Calculated properties

Ir9Ta2Zr (P4/mmm) by DFT-r2SCAN -> E_form -0.78 eV atom⁻¹
HNaSe (R3m) by optPBE-vdW -> E_form -0.61 eV atom⁻¹ [observed: HNaSe (II, R-3m): formation enthalpy -27.8 kcal/mol]